Simulation summary

Crystal  Functional  Remark  Result
Ga₂AsP (100) [P4̄m2] [zincblende (110)] grown on In₆S₇ (100) [P2₁/m]  r2SCAN+rVV10  -  work of separation 0.91 J/m^2; shortest nearest-neighbor distance across the interface 2.32 Å; interfacial dipole energy -0.28 eV
KHoS₂ (0001) [R3̄m] grown on Ag₃PS₄ (100) [Pmn2₁]  r2SCAN+rVV10  -  work of separation 0.79 J/m^2; shortest nearest-neighbor distance across the interface 2.52 Å; interfacial dipole energy -3.31 eV
P63/mmc NiSb(10-10) on P4/nmm HfSiS(001)  r2SCAN+rVV10  -  work of separation 0.33 J/m^2; shortest nearest-neighbor distance across the interface 2.92 Å; work function difference (NiSb minus HfSiS) -0.02 eV
Pd₃Sn (110) [Pm3̄m] grown on BAs (110) [F4̄3m]  r2SCAN+rVV10  this method failed a lab check: work of separation  work of separation 2.31 J/m^2
MoZnTeO₆ in bilayer form  r2SCAN+rVV10  -  work of separation 0.526 J/m^2; shear-mode force constant per unit area 44.8 GPa/nm; vdW gap between facing atomic planes 1.275 Å
IrO₂ (110) [P4₂/mnm] grown on KMgF₃ (100) [Pm3̄m]  r2SCAN+rVV10  this method failed a lab check: work of separation  work of separation 1.31 J/m^2
Sr₃GeO (010) [Pnma] grown on HfZrO₄ (001) [P2₁] [ferroelectric hafnia (100)]  r2SCAN+rVV10  -  work of separation 1.63 J/m^2; shortest nearest-neighbor distance across the interface 1.92 Å; interfacial dipole energy -1.06 eV
Ru(0001) on Ga2O3(010) (β-gallia structure)  r2SCAN+rVV10  the interface didn't stay intact; this method failed a lab check: a work of adhesion's change between two substrates  work of separation 2.35 J/m^2; work of adhesion (capped at twice the metal surface energy) 2.35 J/m^2; contact angle 106 degrees
Co(0001) on MoB(112) (α-MoB structure)  r2SCAN+rVV10  this method failed its lab check  work of separation 4.40 J/m^2; work of adhesion (capped at twice the metal surface energy) 4.40 J/m^2; contact angle 43 degrees
Li (100) [Im3̄m] grown on BaAg₅ (112̄1) [P6/mmm]  r2SCAN+rVV10  -  work of separation 1.30 J/m^2; shortest nearest-neighbor distance across the interface 2.53 Å; work function difference (Li minus BaAg₅) -0.271 eV
Pm-3m YPd3(111) on Fm-3m Mg2Si(111)  r2SCAN+rVV10  this method failed a lab check: work of separation  work of separation 1.88 J/m^2
Pnma Pt3Ge2(100) on P63/mmc SrAgP(0001)  r2SCAN+rVV10  this method failed a lab check: work of separation  work of separation 1.98 J/m^2
BaF₂ (111) with an Au (001) overlayer  r2SCAN+rVV10  this method failed a lab check: a work of adhesion's change between two substrates  work of separation 0.47 J/m^2; work of adhesion (capped at twice the metal surface energy) 0.47 J/m^2; contact angle 132 degrees
Pd₁₃Te₃ (100) [Fd3̄m] grown on TiN (100) [Fm3̄m]  r2SCAN+rVV10  -  work of separation 2.04 J/m^2; shortest nearest-neighbor distance across the interface 2.06 Å; work function difference (Pd₁₃Te₃ minus TiN) 1.92 eV
TiGa₃ (101) [I4/mmm] grown on Cu₃Sn (100) [Pmmn]  r2SCAN+rVV10  -  work of separation 2.54 J/m^2; shortest nearest-neighbor distance across the interface 2.34 Å; work function difference (TiGa₃ minus Cu₃Sn) -0.233 eV
YPt₂ (110) [Fd3̄m] grown on GdAlO₃ (001) [Pnma]  r2SCAN+rVV10  this method failed a lab check: work of separation  work of separation 2.05 J/m^2
I4/mmm SnF4(001) on P-4m2 Ga2AsP(001) [zincblende (100)]  r2SCAN+rVV10  -  work of separation 0.566 J/m^2; shortest nearest-neighbor distance across the interface 2.08 Å; interfacial dipole energy 1.77 eV
CaZnF₄ (101) [I4₁/a] grown on Ca₃PN (110) [Pm3̄m]  r2SCAN+rVV10  -  work of separation 1.60 J/m^2; shortest nearest-neighbor distance across the interface 2.16 Å; interfacial dipole energy 0.740 eV
Ca₂ZnN₂ (001) [I4/mmm] grown on ScNbO₄ (010) [P2/c]  r2SCAN+rVV10  -  work of separation 1.52 J/m^2; shortest nearest-neighbor distance across the interface 2.19 Å; interfacial dipole energy -2.06 eV
Co₂FeAl (110) [Fm3̄m] grown on BiFeO₃ (112̄0) [R3c]  r2SCAN+rVV10  this method failed a lab check: work of separation  work of separation 2.20 J/m^2
Pm-3m FeCo(110) on Fm-3m Al(110)  r2SCAN+rVV10  -  work of separation 3.64 J/m^2; shortest nearest-neighbor distance across the interface 2.40 Å; work function difference (FeCo minus Al) 0.833 eV
VH₂ (111) [Fm3̄m] grown on Ru (101̄1) [P6₃/mmc]  r2SCAN+rVV10  -  work of separation 4.15 J/m^2; shortest nearest-neighbor distance across the interface 1.77 Å; work function difference (VH₂ minus Ru) -0.496 eV
Ni₂B (112) with a Cu (111) overlayer  r2SCAN+rVV10  -  work of separation 3.61 J/m^2; work of adhesion (capped at twice the metal surface energy) 3.61 J/m^2; contact angle 19 degrees; interface distance d_int 1.26 Å
P63/mmc WS2(0001) on R-3m B6As(01-12)  r2SCAN+rVV10  -  work of separation 0.541 J/m^2; shortest nearest-neighbor distance across the interface 1.92 Å; interfacial dipole energy 0.469 eV
Pbam Y4C5(010) on P43212 Y2Ge2O7(101)  r2SCAN+rVV10  this method failed a lab check: work of separation  work of separation 2.74 J/m^2
NbS₂Cl₂ in bilayer form  r2SCAN+rVV10  this method failed a lab check: work of separation  work of separation 0.23 J/m^2
Im-3m Li(100) on Fm-3m TiC(100)  r2SCAN+rVV10  -  work of separation 1.64 J/m^2; shortest nearest-neighbor distance across the interface 2.04 Å; work function difference (Li minus TiC) -1.48 eV
InGaAs₂ (100) [P4̄m2] [zincblende (110)] grown on BaSnF₆ (011̄2) [R3̄]  r2SCAN+rVV10  -  work of separation 0.39 J/m^2; shortest nearest-neighbor distance across the interface 2.32 Å; interfacial dipole energy 0.02 eV
Be (101̄1) [P6₃/mmc] grown on Co (0001) [P6₃/mmc]  r2SCAN+rVV10  -  work of separation 4.44 J/m^2; shortest nearest-neighbor distance across the interface 2.13 Å; work function difference (Be minus Co) 0.10 eV
Ca-terminated CaSnO₃ (010) with a Ni (111) overlayer  r2SCAN+rVV10  this method failed a lab check: a work of adhesion's change between two substrates  work of separation 1.12 J/m^2; work of adhesion (capped at twice the metal surface energy) 1.12 J/m^2; contact angle 123 degrees
Ca₂GeO₄ (101) [Pnma] grown on Y₂GeO₅ (101̄) [C2/c]  r2SCAN+rVV10  -  work of separation 1.67 J/m^2; shortest nearest-neighbor distance across the interface 2.17 Å; interfacial dipole energy -3.23 eV
Sc₂C (0001) [P3̄m1] grown on SrCuAs (0001) [P6₃/mmc]  r2SCAN+rVV10  this method failed a lab check: work of separation  work of separation 0.808 J/m^2